Task: estimate the PBEsol+D3 result for MgBe3Se4 (space group P-43m).
Answer: calculated band gap 2.77 eV